DFT results

Calculations on electrons in the conduction band of rutile TiO$_2$ (P4$_2$/mnm, No. 136) with HSE06 + spin-orbit coupling yield a thermopower S with 1e+18 carriers/cm³ at 600 K of -810 μV/K, a thermopower S with 1e+19 carriers/cm³ at 600 K of -611 μV/K, a thermopower S with 1e+20 carriers/cm³ at 600 K of -414 μV/K and a thermopower S with 1e+21 carriers/cm³ at 600 K of -223 μV/K.

With HSE06 + spin-orbit coupling, we obtain for free holes in K$_3$Rh(C$_2$O$_4$)$_2$Cl$_2$·4H$_2$O (C2/m, No. 12) (remark: The holes are so heavy that they may hop rather than move in bands, which the calculation assumes) a thermopower S with 1e+18 carriers/cm³ at 600 K of 771 μV/K, a thermopower S with 1e+19 carriers/cm³ at 600 K of 572 μV/K, a thermopower S with 1e+20 carriers/cm³ at 600 K of 374 μV/K and a thermopower S with 1e+21 carriers/cm³ at 600 K of 176 μV/K.

With r2SCAN + spin-orbit coupling, we obtain for free holes in Cu2 Mg1 S1 Se3 Si1 (Cm, No. 8) a thermopower S with 1e+18 carriers/cm³ at 600 K of 709 μV/K, a thermopower S with 1e+19 carriers/cm³ at 600 K of 512 μV/K, a thermopower S with 1e+20 carriers/cm³ at 600 K of 320 μV/K and a thermopower S with 1e+21 carriers/cm³ at 600 K of 165 μV/K.

Calculations on free holes in Al2 Ge1 La6 S14 (P3, No. 143) with HSE06 + spin-orbit coupling yield a thermopower S with 1e+18 carriers/cm³ at 600 K of 606 μV/K, a thermopower S with 1e+19 carriers/cm³ at 600 K of 409 μV/K, a thermopower S with 1e+20 carriers/cm³ at 600 K of 224 μV/K and a thermopower S with 1e+21 carriers/cm³ at 600 K of 79 μV/K.

With r2SCAN + spin-orbit coupling, we obtain for free holes in rhombohedral CdSnO$_3$ a thermopower S with 1e+18 carriers/cm³ at 600 K of 880 μV/K, a thermopower S with 1e+19 carriers/cm³ at 600 K of 682 μV/K, a thermopower S with 1e+20 carriers/cm³ at 600 K of 483 μV/K and a thermopower S with 1e+21 carriers/cm³ at 600 K of 286 μV/K.

Calculations on electrons in the conduction band of zinc-blende MgSe with HSE06 + spin-orbit coupling yield a thermopower S with 1e+18 carriers/cm³ at 600 K of -382 μV/K, a thermopower S with 1e+19 carriers/cm³ at 600 K of -194 μV/K and a thermopower S with 1e+20 carriers/cm³ at 600 K of -62 μV/K.

With r2SCAN + spin-orbit coupling, we obtain for electrons in the conduction band of O4 Tl2 W1 (P$\bar{3}$m1, No. 164) a thermopower S with 1e+18 carriers/cm³ at 600 K of -723 μV/K, a thermopower S with 1e+19 carriers/cm³ at 600 K of -525 μV/K, a thermopower S with 1e+20 carriers/cm³ at 600 K of -326 μV/K and a thermopower S with 1e+21 carriers/cm³ at 600 K of -129 μV/K.

Calculations on free holes in As1 Be2 P3 Sn2 (C2, No. 5) with HSE06 + spin-orbit coupling yield a thermopower S with 1e+18 carriers/cm³ at 600 K of 525 μV/K, a thermopower S with 1e+19 carriers/cm³ at 600 K of 334 μV/K, a thermopower S with 1e+20 carriers/cm³ at 600 K of 175 μV/K and a thermopower S with 1e+21 carriers/cm³ at 600 K of 72 μV/K.

With r2SCAN + spin-orbit coupling, we obtain for electrons in the conduction band of Al2 S2 Te1 (I4$_1$md, No. 109) a thermopower S with 1e+18 carriers/cm³ at 600 K of -634 μV/K, a thermopower S with 1e+19 carriers/cm³ at 600 K of -439 μV/K, a thermopower S with 1e+20 carriers/cm³ at 600 K of -262 μV/K and a thermopower S with 1e+21 carriers/cm³ at 600 K of -112 μV/K.

Calculations on free holes in S4 Sc1 Ta1 (P2/m, No. 10) with HSE06 + spin-orbit coupling yield a thermopower S with 1e+18 carriers/cm³ at 600 K of 606 μV/K, a thermopower S with 1e+19 carriers/cm³ at 600 K of 442 μV/K, a thermopower S with 1e+20 carriers/cm³ at 600 K of 249 μV/K and a thermopower S with 1e+21 carriers/cm³ at 600 K of 87 μV/K.

With HSE06 + spin-orbit coupling, we obtain for free holes in Ba1 La2 O4 (Fd$\bar{3}$m, No. 227) a thermopower S with 1e+18 carriers/cm³ at 600 K of 789 μV/K, a thermopower S with 1e+19 carriers/cm³ at 600 K of 591 μV/K, a thermopower S with 1e+20 carriers/cm³ at 600 K of 394 μV/K and a thermopower S with 1e+21 carriers/cm³ at 600 K of 202 μV/K.

Calculations on electrons in the conduction band of F7 Ge1 Sc1 (P2$_1$/m, No. 11) with HSE06 + spin-orbit coupling yield a thermopower S with 1e+18 carriers/cm³ at 600 K of -691 μV/K, a thermopower S with 1e+19 carriers/cm³ at 600 K of -492 μV/K, a thermopower S with 1e+20 carriers/cm³ at 600 K of -295 μV/K and a thermopower S with 1e+21 carriers/cm³ at 600 K of -105 μV/K.